Task: estimate the r2SCAN meta-GGA result for LaNi$_3$ (R$\bar{3}$m, No. 166).
Answer: magnetic moment 0.12 Bohr magnetons per atom